{"formula": "AgPd2Ca2", "sg": "No. 71", "xc": "r2SCAN", "unit cell volume (Z = 2) [Å³]": 217.7}